Calculated properties

Q: What does r2SCAN+rVV10 give for InBi2 intermetallic (No. 139)?
A: The size of the Bi NMR quadrupolar coupling C_Q is 179 MHz and the maximum bismuth nuclear quadrupole resonance (NQR) frequency is 29.8 MHz.

Task: estimate the DFT-r2SCAN result for Y2MgZrO (yttrium magnesium zirconium oxide) (No. 123).
Answer: size of the O NMR quadrupolar coupling C_Q 0.029 MHz and maximum oxygen nuclear quadrupole resonance (NQR) frequency 0.009 MHz